Calculated properties

## InPt$_{7}$B$_{2}$ (C222)
r²SCAN results
cell volume V (20 atoms): 288.4 Å³

## LuYOsMg (F-43m)
PET-MAD-S 1.6 (machine-learned potential) results
volume of the unit cell: 341.2 Å³
number of atoms in the cell: 16
volume per atom: 21.32 Å³